1. rhombohedral Ti2HfTa2Si5 in R3m: PET-OMAD-S (machine-learned potential) conventional cell volume (hexagonal axes, 30 atoms) 499.7 Å³
2. orthorhombic MnAl in Pmma: r2SCAN volume of the conventional unit cell (8 atoms) 111.8 Å³
3. Hg2TeSe in P-4m2: PBE+D3(BJ) unit cell volume 129.2 Å³, number of formula units Z 1
4. BaGaSiF in P4/nmm: LDA volume of the unit cell 163.6 Å³, number of atoms in the cell 8, volume per atom 20.45 Å³
5. monoclinic InAlO3 in C2/m: MACE-MPA-0+D3(BJ) (machine-learned potential) conventional cell volume (Z = 4) 220.2 Å³
6. tetragonal Ca2LiZn3Al4 in P-4m2: PBEsol cell volume (Z = 1) 192.3 Å³, volume per atom 19.23 Å³
7. tetragonal KAuSe2 in P4/mbm: r2SCAN+rVV10 volume of the conventional unit cell (Z = 2) 215.0 Å³
8. rhombohedral Pt2Au3 in R-3m: PET-OMAD-S (machine-learned potential) conventional cell volume (hexagonal axes) 241.4 Å³, number of atoms in the cell 15
9. rhombohedral La2ScNi9 in R-3m: r2SCAN unit cell volume (hexagonal axes) 515.9 Å³, number of atoms in the cell 36, volume per atom 14.33 Å³
10. orthorhombic TaMn2B4 in Immm: MACE-MPA-0 (machine-learned potential) cell volume V (14 atoms) 120.9 Å³, volume per atom 8.639 Å³
11. orthorhombic HfCoB4 in Cmmm: r2SCAN cell volume V 205.7 Å³, number of formula units Z 4
12. TaRh2Al3 in P4/mmm: r2SCAN unit cell volume 85.84 Å³, number of formula units Z 1
13. monoclinic TaTiNi10 in C2/m: AM05 volume of the unit cell 265.9 Å³, number of atoms in the cell 24, volume per atom 11.08 Å³
14. V-phase Ti4Ni4Si7: r2SCAN volume of the unit cell 767.4 Å³, number of formula units Z 4
15. monoclinic Zr2NbCN in C2: r2SCAN+SOC conventional cell volume 282.5 Å³, number of atoms in the cell 20
16. orthorhombic Ag2CdSe2 in Cmc2_1: r2SCAN+rVV10 volume of the unit cell (20 atoms) 535.0 Å³
17. monoclinic ordered Si0.5Ge0.5 in Cm: PBEsol volume of the unit cell (24 atoms) 515.7 Å³, volume per atom 21.49 Å³
18. monoclinic Y2C2N4O in C2/c: MACE-MPA-0 (machine-learned potential) cell volume (Z = 4) 453.8 Å³
19. ScS2 in Immm: r2SCAN+rVV10 conventional cell volume (Z = 4) 229.6 Å³, volume per atom 19.13 Å³
20. tetragonal NiAuCuIn in P4_2/mmc: r2SCAN conventional cell volume 118.3 Å³, number of formula units Z 2, volume per atom 14.79 Å³
21. hexagonal Hf4CuGaC2 in P-6m2: r2SCAN volume of the conventional unit cell (Z = 1) 126.1 Å³, volume per atom 15.76 Å³
22. rhombohedral CdI2 in R-3m: PET-OMat-S+D3(BJ) (machine-learned potential) conventional cell volume (hexagonal axes) 1608 Å³, number of formula units Z 15
23. rhombohedral InGa6As7 in R3m: GFN1-xTB (tight binding) conventional cell volume (hexagonal axes, Z = 3) 1015 Å³
24. keatite (SiO2): non-SCC DFTB (tight binding) conventional cell volume (Z = 12) 482.9 Å³